First-principles data

TiGe$_3$C$_4$ [P3m1, trigonal] was studied in rSCAN, where its conventional cell volume (Z = 1) equals 98.80 Å³ and its volume per atom equals 12.35 Å³. HfTi3O8 [Immm] was studied in SevenNet-l3i5 (machine-learned potential), where its conventional cell volume equals 537.7 Å³ and its number of atoms in the cell equals 48. KCN [Pmmn] was studied in r2SCANh, where its conventional cell volume (6 atoms) equals 135.1 Å³. Within PBEsol, AlHf$_4$N$_4$ [I4/m, tetragonal] is found to have a conventional cell volume of 217.7 Å³, a number of formula units Z of 2 and a volume per atom of 12.09 Å³. Within PET-OMat-S (machine-learned potential), VMnIrRh [Pmmm, orthorhombic] is found to have a conventional cell volume (Z = 1) of 53.64 Å³ and a volume per atom of 13.41 Å³. Ra$_2$PbThO$_6$ [R-3, rhombohedral] was studied in r²SCAN, where its conventional cell volume (hexagonal axes) equals 527.4 Å³, its number of atoms in the cell equals 30 and its volume per atom equals 17.58 Å³. lithium auride [P2/m, monoclinic] was studied in PBE, where its conventional cell volume (6 atoms) equals 97.48 Å³. Within r²SCAN, MgRu2Al3 [P4/mmm] is found to have a conventional cell volume of 88.30 Å³ and a number of atoms in the cell of 6. Within PBEsol, Ti$_2$Pt$_2$GeSi [R3m, rhombohedral] is found to have a conventional cell volume (hexagonal axes) of 304.9 Å³ and a number of formula units Z of 3. Nb$_2$WHfO$_8$ [Cmmm, orthorhombic] was studied in PBEsol, where its conventional cell volume equals 281.6 Å³ and its number of formula units Z equals 2. Within HSE06+D3, CaSc$_2$Se$_4$ [R-3m, rhombohedral] is found to have a conventional cell volume (hexagonal axes, Z = 3) of 490.4 Å³. MgGaBO$_4$ [Cmcm, orthorhombic] was studied in r²SCAN, where its conventional cell volume (Z = 4) equals 250.9 Å³.